CoNi3Cu4 (P-4m2) was studied in DFT-LDA, where its unit-cell volume equals 83.43 Å³ and its number of atoms in the cell equals 8.
Within DFT (PBEsol), ScPtAgIn (F-43m) is found to have a unit-cell volume of 284.8 Å³, a number of atoms in the cell of 16 and a volume per atom of 17.80 Å³.